Task: estimate the LDA result for Na2CdZn3AlGaS8 [P1].
Answer: unit cell volume (16 atoms) 337.8 Å³

Q: What does PBE give for PtAu3Bi2Sn2 [P3m1, no. 156]?
A: The unit cell volume (8 atoms) is 196.5 Å³ and the volume per atom is 24.56 Å³.

Task: estimate the r2SCAN result for ZrFeCo4 [F-43m, no. 216].
Answer: unit cell volume (Z = 4) 305.2 Å³

Task: estimate the r2SCAN result for TaPd6In [P4/mmm, no. 123].
Answer: unit cell volume (Z = 1) 124.6 Å³